Computed values

1. rhombohedral Au3RbSi (R3m, rhombohedral), +1% biaxial strain in the (11-20) plane: optB88-vdW E(ε) − E(0) 1.274 meV atom⁻¹, mean in-plane stress (negative in compression) 0.873 GPa
2. La4RhAu3 (Pmm2), (001) surface: RPBE N adsorption energy (RPBE) -0.61 eV